compound & symmetry & theory & remark & magnetic moment [μB per atom] \\
\hline
In$_2$Sn$_3$Bi$_2$ & Pnnm & r2SCAN+rVV10 & - & 0.00 \\
MgSi$_2$O$_5$ & P2/c & r2SCAN & - & 0.00 \\
Cd2MnI5Cl & Cm & optB86b-vdW & - & 0.56 \\
ZnMn2S4 & Fd-3m & r2SCAN & - & 1.14 \\
Eu$_2$Pt$_2$O$_7$ & Fd$\bar{3}$m & r2SCAN & - & 1.09 \\
Pr2IrPt3 & R-3m & r2SCAN & 4f moments left out & 0.00 \\
RbBaPuO4 & I4mm & r2SCAN & - & 0.00 \\
Y$_3$TiO$_6$ & C2/m & r2SCAN+U & - & 0.00 \\